DFT results

## Pm2O3 [Ia-3], 300 K
r2SCAN results
lattice contribution to the thermal conductivity: 10 W/m·K
lattice contribution to thermal conductivity in the isotopically pure limit: 10 W/m·K
polycrystalline lattice thermal conductivity (100 nm grain size): 4.9 W/m·K
thermal diffusivity α (lattice only): 5.1 mm²/s
isochoric heat capacity Cv: 2.06 MJ/(m³ K)
heat-capacity-weighted anharmonic linewidth-to-frequency ratio in percent: 1.6